At the DFT (PBE) level, FeSi-type CoGe shows a unit cell volume of 99.81 Å³ and a number of atoms in the cell of 8.